Li2TiO3 (C2/c) was studied in r2SCAN+U, harmonic, at constant volume, where its vibrational heat capacity C_v at 298 K from r2SCAN+U harmonic phonons equals 109.8 J/(mol K). In the lab, Li2TiO3 (A) shows a heat capacity of 109.65 J/(mol K) (298 K).